With r2SCAN shifted to the HSE06 gap, we obtain for orthorhombic PtP2O6 [#53] a direct optical absorption onset E_onset at 1 μm⁻¹ of 4.75 eV, a computed absorption edge offset above E_g of 0.36 eV, a direct optical absorption onset E_onset at 10 μm⁻¹ of 7.10 eV, a direct contribution to the absorption coefficient at 589 nm of 0.00 per μm and an ideal solar cell efficiency η (thickness L = 0.5 μm, direct absorption) of 0.0 %.
With r²SCAN, we obtain for cubic TaMnCu6Se8 [#216] a largest local spin moment inside an integration sphere of 2.92 μ_B.